First-principles data

* InRh6La12 (Im-3, No. 204): DFT-r2SCAN real dielectric function ε1(633 nm) -3.3, dielectric loss factor ε″ at 633 nm wavelength 18
* Ru2Nb3Ta3 (Immm, No. 71): DFT-r2SCAN real dielectric function ε1(633 nm) -2.4, dielectric loss factor ε″ at 633 nm wavelength 25
* MgPtTe (F-43m): DFT-r2SCAN real dielectric function ε1(633 nm) 9.7, dielectric loss factor ε″ at 633 nm wavelength 8.8
* GaLi2 (Cmcm, No. 63): DFT-r2SCAN real dielectric function ε1(633 nm) 7.9, dielectric loss factor ε″ at 633 nm wavelength 11
* PtNi2Sc2 (P4/mbm, No. 127): DFT-r2SCAN real dielectric function ε1(633 nm) -7.0, dielectric loss factor ε″ at 633 nm wavelength 23
* Y5Sb4S (Immm, No. 71): r2SCAN+rVV10 real dielectric function ε1(633 nm) 9.8, dielectric loss factor ε″ at 633 nm wavelength 10
* CoTa5 (Cmmm, No. 65): DFT-r2SCAN real dielectric function ε1(633 nm) -4.5, dielectric loss factor ε″ at 633 nm wavelength 21
* InBa3 (P6_3/mmc, No. 194): DFT-r2SCAN real dielectric function ε1(633 nm) -1.8, dielectric loss factor ε″ at 633 nm wavelength 11
* AcAuGa6 (P4/mmm): DFT-r2SCAN real dielectric function ε1(633 nm) 1.4, dielectric loss factor ε″ at 633 nm wavelength 25
* Ru3Ta (P-6m2, No. 187): DFT-r2SCAN real dielectric function ε1(633 nm) -1.8, dielectric loss factor ε″ at 633 nm wavelength 51
* MnNbSi (P-62m, No. 189): DFT-r2SCAN real dielectric function ε1(633 nm) 3.8, dielectric loss factor ε″ at 633 nm wavelength 22
* Li2ZrAs2 (P-3m1): DFT-r2SCAN real dielectric function ε1(633 nm) 2.7, dielectric loss factor ε″ at 633 nm wavelength 18
* Ru2DyP2 (I4/mmm, No. 139): DFT-r2SCAN real dielectric function ε1(633 nm) 4.9, dielectric loss factor ε″ at 633 nm wavelength 14
* Cu3La4O4Se4 (I-42m, No. 121): DFT-r2SCAN real dielectric function ε1(633 nm) 6.3, dielectric loss factor ε″ at 633 nm wavelength 1.8
* GaCuPdMn (F-43m, No. 216): DFT-r2SCAN real dielectric function ε1(633 nm) -8.5, dielectric loss factor ε″ at 633 nm wavelength 8.0
* PdIr2Ta (P4/mmm, No. 123): DFT-r2SCAN real dielectric function ε1(633 nm) 24, dielectric loss factor ε″ at 633 nm wavelength 30
* PtNi3 (Pmm2, No. 25): DFT-r2SCAN real dielectric function ε1(633 nm) -16, dielectric loss factor ε″ at 633 nm wavelength 22
* niobium ditelluride (Fmm2, No. 42): r2SCAN+rVV10 real dielectric function ε1(633 nm) 13, dielectric loss factor ε″ at 633 nm wavelength 6.8
* Zn4IrCa (Pmma, No. 51): DFT-r2SCAN real dielectric function ε1(633 nm) -11, dielectric loss factor ε″ at 633 nm wavelength 17
* InPtPdGd (P6_3mc, No. 186): DFT-r2SCAN real dielectric function ε1(633 nm) -3.7, dielectric loss factor ε″ at 633 nm wavelength 9.3
* CuSr2H6 (I4/mmm, No. 139): DFT-r2SCAN real dielectric function ε1(633 nm) 1.1, dielectric loss factor ε″ at 633 nm wavelength 0.51
* AlMn5V4 (P4/mmm, No. 123): DFT-r2SCAN real dielectric function ε1(633 nm) 4.4, dielectric loss factor ε″ at 633 nm wavelength 17
* SnCuRhZr (F-43m, No. 216): DFT-r2SCAN real dielectric function ε1(633 nm) 8.9, dielectric loss factor ε″ at 633 nm wavelength 16
* Zr4AlC2Se (P-6m2): DFT-r2SCAN real dielectric function ε1(633 nm) 2.6, dielectric loss factor ε″ at 633 nm wavelength 15
* AuTi2ZrC (P4/mmm, No. 123): DFT-r2SCAN real dielectric function ε1(633 nm) 8.3, dielectric loss factor ε″ at 633 nm wavelength 21
* Cu9Zn2Ga (P4/mmm): DFT-r2SCAN real dielectric function ε1(633 nm) -13, dielectric loss factor ε″ at 633 nm wavelength 4.1
* Al8RhCo2 (Immm, No. 71): DFT-r2SCAN real dielectric function ε1(633 nm) 8.0, dielectric loss factor ε″ at 633 nm wavelength 17
* CuSmSb2 (P4/nmm, No. 129): DFT-r2SCAN real dielectric function ε1(633 nm) 4.8, dielectric loss factor ε″ at 633 nm wavelength 17
* Au7Cu5Y (Imm2, No. 44): DFT-r2SCAN real dielectric function ε1(633 nm) -11, dielectric loss factor ε″ at 633 nm wavelength 11
* TmRu2 (P63/mmc): DFT-r2SCAN real dielectric function ε1(633 nm) -7.4, dielectric loss factor ε″ at 633 nm wavelength 36
* Zn5Ca4Ba (P4/mmm, No. 123): DFT-r2SCAN real dielectric function ε1(633 nm) -5.0, dielectric loss factor ε″ at 633 nm wavelength 9.3
* Al2Ni9Mn (P4/mmm, No. 123): DFT-r2SCAN real dielectric function ε1(633 nm) -8.0, dielectric loss factor ε″ at 633 nm wavelength 29